Computed values

Ga2In2Te3S in Cmcm; PET-OMAD-S (machine-learned potential); highest zone-center phonon frequency of the computed cell: 318.0 cm-1; relative energy vs. Fmm2 ordering: -3.972 meV/atom
SnMgSSe in C2/m; HSE06; highest zone-center phonon frequency of the computed cell: 346.3 cm-1
Ba4SeS2Te in Pmmm; HSE06; highest zone-center phonon frequency of the computed cell: 195.6 cm-1; mixing enthalpy with respect to Pmmm Ba4Se3Te and Pmmm Ba4S3Te: 15.97 meV/atom
CuK2As in Cmcm; GGA-PBEsol; highest zone-center phonon frequency of the computed cell: 282.1 cm-1